FeCo₂Ga₃ [P4/mmm]; GGA-PBEsol; elastic modulus C13 153.9 GPa; elastic modulus C33 293.9 GPa; elastic modulus C44 126.9 GPa; maximum local spin moment 0.227 Bohr magnetons; Poisson's ratio (Hill) 0.292; aggregate compressional wave velocity V_P 5.992 km s⁻¹
BaSn0.75Ti0.25O3/BiInO3 on BiInO3(001); a dielectric-dependent hybrid with spin–orbit coupling; hole barrier from the first layer into the second layer -0.960 eV; calculated E_g(first layer) 4.321 eV; calculated E_g(second layer) 3.432 eV